With OFR2, we obtain for copper metavanadate (CuV2O6) [#38] a magnetization M of 0.11 Bohr magnetons per atom.

Calculations on the HfS3 (001)/CaMgC2O6 (21-34) interface with r²SCAN+rVV10 with HSE06 band edges yield a valence band step from CaMgC2O6 to HfS3 of 1.41 eV and a conduction band step from CaMgC2O6 to HfS3 of -3.85 eV.